DFT results

According to PET-OMat-S (machine-learned potential), tetragonal Au2Pd2V (I4/mmm) has a volume of the unit cell (10 atoms) of 159.4 Å³.
According to HSEsol, orthorhombic ordered Mg0.25Cd0.75O (Pmmm) has a cell volume of 94.96 Å³, a number of atoms in the cell of 8 and a volume per atom of 11.87 Å³.
At the PET-OMat-S (machine-learned potential) level, orthorhombic Pt10PrLa (Immm) shows a volume of the unit cell (24 atoms) of 454.0 Å³ and a volume per atom of 18.91 Å³.
At the DFT (PBEsol) level, tetragonal Ag5MgSr (I-4m2) shows a conventional cell volume (Z = 2) of 279.7 Å³.
At the r2SCAN meta-GGA level, hexagonal InZnPt (P-62m) shows a unit-cell volume of 158.0 Å³ and a number of atoms in the cell of 9.
At the PET-OMat-S (machine-learned potential) level, orthorhombic Cu3CoHf4 (Pmm2) shows a unit-cell volume (8 atoms) of 134.4 Å³ and a volume per atom of 16.80 Å³.
At the r2SCAN meta-GGA level, orthorhombic HgSn2PbTe4 (Cmmm) shows a unit cell volume (16 atoms) of 509.2 Å³.
According to rev-vdW-DF2, B2 RhAl (Pm-3m) has a unit cell volume (2 atoms) of 26.65 Å³.
According to r2SCAN+rVV10, trigonal PdRa6Te3 (P-3m1) has a cell volume (Z = 1) of 514.8 Å³ and a volume per atom of 51.48 Å³.
According to r2SCAN meta-GGA, rhombohedral Bi4Sn3Ba3 (R-3m) has a cell volume V (hexagonal axes, Z = 3) of 1136 Å³.
According to optB86b-vdW, hexagonal AuKI2 (P6_3/mmc) has a unit cell volume of 415.4 Å³ and a number of formula units Z of 2.
According to PBE+D3(BJ), rhombohedral InSbSe2Te (R3m) has a unit cell volume (hexagonal axes, Z = 3) of 412.6 Å³.
According to r2SCAN+U+rVV10, monoclinic MnLiBr3 (P2_1/m) has a unit cell volume (10 atoms) of 251.1 Å³ and a volume per atom of 25.11 Å³.
At the r2SCAN meta-GGA level, tetragonal ordered Cd0.2Hg0.8Se0.8Te0.2 (I-4m2) shows a unit-cell volume (20 atoms) of 611.0 Å³.
According to r2SCAN meta-GGA, orthorhombic Co6Mn5Ti (Immm) has a cell volume V (24 atoms) of 283.0 Å³.
At the PET-MAD-S 1.6 (machine-learned potential) level, tetragonal Al4RhPt (P4/mmm) shows a volume of the unit cell (6 atoms) of 102.1 Å³.
At the DFT (PBEsol) level, triclinic ordered Zn0.3Hg0.1Cd0.6S0.2Te0.8 (P1) shows a volume of the unit cell (20 atoms) of 602.3 Å³.
According to optB88-vdW, monoclinic Pt2TiS2Se4 (Cm) has a volume of the unit cell (Z = 2) of 384.9 Å³ and a volume per atom of 21.38 Å³.
According to LAK, Heusler Ni2NbGa (Fm-3m) has a unit cell volume of 217.8 Å³ and a number of atoms in the cell of 16.
According to DFT (PBEsol), trigonal CuAgCl2 (P3m1) has a unit cell volume (4 atoms) of 85.72 Å³.
According to HSE06 hybrid DFT, CdPbP2 (I-42d) has a unit cell volume (Z = 4) of 429.2 Å³.
At the rev-vdW-DF2 level, SO2 (P42/mnm) shows a unit cell volume of 62.45 Å³ and a number of atoms in the cell of 6.
At the r2SCAN+rVV10 level, V3Cu (Cmmm) shows a volume of the unit cell (8 atoms) of 101.2 Å³.
According to PET-MAD-S 1.6 (machine-learned potential), orthorhombic WMg3As3 (Cmcm) has a unit-cell volume (28 atoms) of 567.5 Å³ and a volume per atom of 20.27 Å³.
At the r2SCAN meta-GGA level, cubic Ba2TlTeO6 (Fm-3m) shows a unit-cell volume of 629.2 Å³ and a number of formula units Z of 4.
According to r2SCAN meta-GGA, B4 ZnO has a cell volume V (4 atoms) of 47.24 Å³.
At the r2SCAN+rVV10 level, rhombohedral Ag3GdTe3 (R-3) shows a volume of the conventional unit cell (hexagonal axes, 42 atoms) of 1145 Å³ and a volume per atom of 27.26 Å³.
At the DFT (PBEsol) level, wurtzite BP (P63mc) shows a unit cell volume (4 atoms) of 46.20 Å³ and a volume per atom of 11.55 Å³.
According to EAM (force field), triclinic PdNiCo2Fe (P-1) has a cell volume V of 120.4 Å³, a number of atoms in the cell of 10 and a volume per atom of 12.04 Å³.
At the PET-MAD-S 1.6 (machine-learned potential) level, tetragonal ZrPt8 (I4/mmm) shows a cell volume V of 283.9 Å³ and a number of formula units Z of 2.
At the r2SCAN meta-GGA level, rhombohedral CrBiO3 (R32) shows a conventional cell volume (hexagonal axes, Z = 6) of 385.4 Å³ and a volume per atom of 12.85 Å³.
At the DFT (PBEsol) level, SiGe (P2/c) shows a unit cell volume of 68.76 Å³ and a number of formula units Z of 2.